Calculated properties

tetragonal ordered PbZr0.5Ti0.5O3 (P4/mmm) by DFT (PBE) -> unit cell volume (10 atoms) 135.2 Å³, volume per atom 13.52 Å³